DFT results

r2SCAN+rVV10 run on ReBr₂Cl₂ in No. 43 finished: largest atomic moment = 1.53 μB, magnetisation = 0.00 T, lead of parallel spins over the best other order = -48.1 meV per magnetic atom
DFT-r2SCAN run on Co2UN2 in R-3m finished: largest atomic moment = 2.04 μB, magnetisation = 0.78 T, size of the spin polarisation at Fermi level = 6 %, lead of parallel spins over the best other order = 15 meV per magnetic atom